## CuRh (space group #123)
PET-OMAD-S (machine-learned potential) results
bulk modulus: 219 GPa

## NaRuO3 (space group #52)
r²SCAN results
largest atomic moment: 0.50 μB
magnetisation: 0.20 T

## Mg4Ag4SbAs3 (space group #215)
PBEsol results
formation energy: -0.2 eV per atom

## LuOCl (space group #59)
r²SCAN results
density: 5.85 g/cm³
energy above competing phases: 54 meV/atom
cohesive energy: 6.16 eV/atom

## Cd7In2Te10 (space group #5)
HSE06+D3 results
formation energy: -0.4 eV per atom

## Li3TlTiSe4 (space group P-43m)
r²SCAN+rVV10 results
volume: 28 Å³ per atom

## IrSbS (space group #31)
r²SCAN results
density: 9.86 g/cm³
energy above competing phases: 35 meV/atom
cohesive energy: 4.74 eV/atom
experimental value: IrSbS (tolovkite, P213): density = 10.5 g/cm³

## HfWRuC (space group #187)
PBE results
computed band gap: 0.0 eV

## ZrIBr (space group P21/m)
HSEsol results
computed band gap: 1.0 eV

## WSi (space group #187)
PET-OMAD-S (machine-learned potential) results
volume: 15 Å³ per atom

## CaZn2Sb2 (space group #164), ε_biax = +2% in the (0001) plane
PBEsol results
remark: doubtful
density of states within about 0.2 eV of the Fermi level: 0.069 states/eV per atom

## Sr5Re2O12 (space group #5)
a learned potential, which relaxed it where DFT didn't results
volume, as a learned potential alone relaxes it: 15.71 Å³ per atom
formation energy, as a learned potential alone relaxes it: -2.550 eV per atom
energy above rivals, as a learned potential alone relaxes it: 40 meV per atom

## B3AlP4 (space group #156)
PET-OMAD-S (machine-learned potential) results
bulk modulus: 128 GPa

## Zr-doped Cu (0.39% Zr, grain size d = 30 nm, Σ5(310) GBs)
PBE segregation energy in McLean's isotherm results
solute left in the grains: 0.007 at%

## PbSe (space group #225), lattice parameters set to BaSe values
GW (G₀W₀@LDA) results
computed band gap: 1.0 eV
experimental value: unstrained PbSe (cubic, Fm-3m): band gap = 0.27 eV (300 K)

## Ta2Si (space group #140)
PBE results
volume: 16 Å³ per atom

## La4BiO4(SO4)(OH)S2 (space group #9)
r²SCAN results
volume: 17 Å³ per atom

## fcc Ag
PBEsol results
elastic Debye temperature: 236.5 K
experimental value: Debye temperature = 225 K (fcc, bulk value)

## Ag2CdTeI2 (space group #44), carriers: electrons
a calculation of masses (PBEsol's bands fitted to HSE06's, with spin-orbit coupling) results
least vertical distance from the electrons' band to the next, near its edge, in HSE06: 2.07 eV
least vertical distance from the electrons' band to the next, near its edge, in HSE06, up to 5 eV: 2.07 eV

## antifluorite Li2Se, ε_biax = +1.5% in the (001) plane
GW (G₀W₀@PBEsol) results
computed smallest direct gap: 4.876 eV

## WOSCl6 (space group C2)
r²SCAN results
density: 3.07 g/cm³
energy above competing phases: 44 meV/atom
cohesive energy: 3.37 eV/atom

## GeTeS (space group #24)
r²SCAN+rVV10 results
density: 4.41 g/cm³
energy above competing phases: 36 meV/atom
cohesive energy: 3.40 eV/atom
experimental value: GeTeS (α): density = 5.1 g/cm³

## Hg2BeSTe2 (space group #44)
TASK results
hole mass (harmonic mean over directions): 0.165 m_e

## HfAlCN (space group #156)
PBEsol results
lowest optical phonon at the zone centre (negative if imaginary): 88.91 cm⁻¹

## PdMgF6 (space group R-3)
PET-OMAD-S (machine-learned potential) results
bulk modulus: 33 GPa

## AgH4BO4 (space group #32)
r²SCAN+rVV10 results
magnetic moment: 0.0 μB per atom

## BaBeSi2Te6 (space group P1)
r²SCAN+rVV10 results
density: 5.12 g/cm³
cohesive energy: 3.64 eV/atom

## Cs3Na2TaO5 (space group C2/c)
HSE06 results
computed least direct gap: 4.26 eV
computed band gap with spin-orbit coupling: 4.19 eV

## MgCdO2 (space group #123)
SevenNet-0 (machine-learned potential) results
formation energy: -1.8 eV per atom

## Nb6AlTe (space group #210)
r²SCAN with the coupling to phonons results
Sommerfeld coefficient γ in r2SCAN: 35.23 mJ/(mol K²)

## Ta2RuAg (space group #139)
BLYP results
formation energy: 0.1 eV per atom

## δ-TiH2 (space group #225), pressurized to 4 GPa
PBE results
lowest optical phonon at the zone centre (negative if imaginary): 1150 cm⁻¹